Sc2Pd3ZnSi4 (P-4m2), on the lattice of Y2Pd3ZnSi4
functional: GGA-PBEsol
N(E) within ~0.2 eV of EF: 0.347 states/eV per atom

SnTi3O8 (P2)
functional: r2SCAN+DMFT at 600 K
DMFT fractional weight of one magnetic ion species in the states at the poorer gap edge: 0.00 %

MnCa4N4 (P-1)
functional: r²SCAN
Mn 3d PDOS per atom integrated over occupied states: 5.1
centre of gravity of the occupied Mn 3d states with respect to the top of the valence band: -3.52 eV
N 2p PDOS per atom integrated over occupied states: 4.6
centre of gravity of the occupied N 2p states with respect to the top of the valence band: -3.02 eV

Fe4ZrYSi4 (P4/mmm)
functional: r²SCAN
TMF: 1770 K
Curie-Weiss temperature θCW: 1770 K
magnon band width: 862 meV